HSE06 predicts that a Sc vacancy (V_Sc) in AlN₂Sc (space group Pmc2₁) has a transition level below conduction band (+3/+2) of 3.47 eV, a transition level above valence band (-2/-3) of 2.07 eV and a transition level below conduction band (-2/-3) of 2.16 eV.
r2SCAN+rVV10 with HSE06 band edges predicts that a Mg-on-Ba antisite (Mg_Ba) in BaMg₂P₂ (space group P-3m1) (remark: further charges may be stable) has a transition level below conduction band (+2/0) of 1.72 eV.
Measurements on OZn (P63mc) find a defect level below the conduction band of 53 meV (for H, donor, bond-centered hydrogen). r2SCAN with HSE06 band edges gives H on the O site (H_O) in B4 OZn (remark: further charges may be stable) a transition level below conduction band (+1/0) of 0.03 eV.
r2SCAN with HSE06 band edges gives N on the O site (N_O) in O₆Sc₃Y (space group P2₁/m) (Wyckoff position 2e at (0.92, 0.25, 0.59)) a transition level below conduction band (+3/+2) of 3.98 eV, a transition level above valence band (+2/+1) of 0.96 eV, a transition level below conduction band (+2/+1) of 3.31 eV, a transition level above valence band (+1/0) of 1.60 eV and a transition level below conduction band (+1/0) of 2.67 eV.
r2SCAN with HSE06 band edges gives interstitial N in Ca4SiN4 (space group P21/c) (remark: further charges may be stable) a transition level below conduction band (+2/+1) of 2.10 eV, a transition level above valence band (0/-1) of 1.49 eV and a transition level below conduction band (0/-1) of 0.98 eV.
r2SCAN with HSE06 band edges predicts that As vacancy in SrAs2O6 (space group P-31m) has a transition level below conduction band (+1/0) of 4.19 eV, a transition level above valence band (0/-1) of 2.59 eV and a transition level below conduction band (0/-1) of 3.00 eV.
r2SCAN with HSE06 band edges gives S on the F site (S_F) in perovskite F₃KMg (remark: further charges may be stable) a transition level below conduction band (+3/+2) of 8.29 eV, a transition level above valence band (+2/+1) of 1.70 eV, a transition level below conduction band (+2/+1) of 7.91 eV, a transition level above valence band (+1/0) of 2.99 eV and a transition level below conduction band (+1/0) of 6.61 eV.
r2SCAN with HSE06 band edges gives Fe on the Sr site (Fe_Sr) in BaO₂Sr (space group R-3m) a transition level below conduction band (+4/+3) of 3.87 eV, a transition level below conduction band (+3/+2) of 3.49 eV, a transition level above valence band (+2/+1) of 1.31 eV and a transition level below conduction band (+2/+1) of 2.69 eV.